First-principles data

| Formula | Space group | Method | Result |
|---|---|---|---|
| K2HfNbO6 | Fm-3m | r2SCAN | Poisson's ratio (Voigt–Reuss–Hill average) 0.256; polycrystalline longitudinal elastic wave velocity v<sub>l</sub> 7.497 km s⁻¹; v<sub>t</sub> (polycrystal) 4.293 km s⁻¹; Debye temperature from elastic constants 597.3 K |
| hexagonal K<sub>3</sub>Mo<sub>2</sub>O<sub>7</sub>Br | P6<sub>3</sub>/mmc | r2SCAN | ΔE<sub>hull</sub> 12 meV per atom; cohesive energy per atom 4.89 eV atom⁻¹; mass per unit volume 3.42 g/cc |
| hexagonal Sc<sub>2</sub>TeSe | P6<sub>3</sub>/mmc | r2SCAN | V<sub>zz</sub>(Sc) -0.51 ×10²¹ V/m²; EFG asymmetry parameter η at the Sc site 0.00; magnitude of the Sc quadrupole coupling constant 2.73 MHz; highest nuclear quadrupole resonance frequency of scandium 0.584 MHz; V<sub>zz</sub>(Te) 5.08 ×10²¹ V/m²; EFG asymmetry parameter η at the Te site 0.00 |
| monoclinic GeSi<sub>3</sub>C<sub>3</sub>Sn | Cm | PBEsol on HSE06 bands with spin–orbit coupling | directionally averaged electron mobility at 300 K 1995 cm² V⁻¹ s⁻¹; average electron mobility μ<sub>e</sub> parallel to the strain plane at 300 K 2127 cm² V⁻¹ s⁻¹; out-of-plane component of the electron mobility μ<sub>n</sub> under in-plane strain (300 K) 1732 cm² V⁻¹ s⁻¹; directionally averaged hole mobility at 300 K 555.2 cm² V⁻¹ s⁻¹; 300 K average hole mobility in the plane of the applied strain 806.9 cm² V⁻¹ s⁻¹ |